First-principles data

Task: estimate the r2SCAN meta-GGA result for CrP₄ (C2/c, #15).
Answer: conventional cell volume 311.8 Å³ and number of atoms in the cell 20

Task: estimate the HSE06 hybrid DFT result for KTe (P63/mmc).
Answer: volume of the conventional unit cell 342.0 Å³ and number of atoms in the cell 8